Simulation summary

[ensemble Monte Carlo (on r2SCAN's valleys corrected by HSE06)] Zn3GaAsS3 (Pmm2), bands: hse06, direction: fastest, kelvin: 300, field: 100, length: 50: electron drift mobility in the field direction from Monte Carlo simulation = 700 cm²/Vs
[DFT-r2SCAN] monoclinic Pd6Au2Zn (C2/m): optical reflectivity R at 450 nm = 57 %, optical reflectivity R at 550 nm = 62 %, optical reflectivity R at 633 nm = 66 %, optical reflectivity R at 650 nm = 66 %